Calculated properties

| Compound | Space group | System | Method | Result |
|---|---|---|---|---|
| PbGe(PO₄)₂ | No. 15 | 300 K | r²SCAN | median free path (heat carriers) 2.1 nm; median speed (heat carriers) 2.0 km/s; median lifetime (heat carriers) 0.99 ps |
| Ti₅MnRu₄ | No. 123 | - | r²SCAN | field gradient Vzz (Mn) 0.58 ×10²¹ V/m²; field gradient's asymmetry (Mn) 0.00; quadrupole coupling size (Mn) 4.64 MHz; highest NQR line (Mn) 1.39 MHz |